First-principles data

[r²SCAN+rVV10 with HSE06 band edges] SbPS4 (P-1), H(i): emission width at 300 K (electron capture at charge 0) = 0.49 eV
[r²SCAN+rVV10] GeO (P2_12_12_1): shear modulus = 22 GPa, Young's modulus = 55 GPa
[DD-r²SCANH] SO2 (P2_1), at 3 GPa: calculated smallest direct gap = 6.540 eV
[r²SCAN] TbCuSO7H3 (Pnma): vibrational free energy (50 K) = 134 meV/atom, vibrational free energy (100 K) = 133 meV/atom, vibrational free energy (200 K) = 125 meV/atom, vibrational free energy (298 K) = 111 meV/atom, vibrational free energy (600 K) = 39 meV/atom, vibrational free energy (1000 K) = -103 meV/atom
[r²SCAN] TlHg3 (Pm-3m): states at the Fermi level = 0.29 per eV per atom
[r²SCAN] Fe9V2Sc (R-3m): magnetisation = 1.16 T, spin polarisation at Fermi level = -47 %
[r²SCAN+rVV10] Mn3SbTe3 (P6_3/m): states at Fermi level with spin-orbit coupling = 0.31 per eV per atom
[HSE06+D3(BJ)] PbLu2I2 (R-3m): calculated smallest direct gap = 1.054 eV
[r²SCAN] ScCuAuGa (F-43m): formation energy = -0.50 eV/atom
[r²SCAN+rVV10 with HSE06 band edges] In(001)/monolayer TiS3 (remark: this method failed a lab check: a barrier's change between two contacts, against spectra): electron barrier = 0.192 eV, hole barrier = 0.923 eV
[r²SCAN] MoTaKO6 (P3): formation energy = -2.51 eV/atom
[r²SCAN+rVV10] melt-quenched amorphous In2O3-Al2O3-SiO2 (molar ratio 71.6:11.9:16.5) (remark: a learned potential made the glass): electronic dielectric constant = 3.99, static dielectric constant = 14.6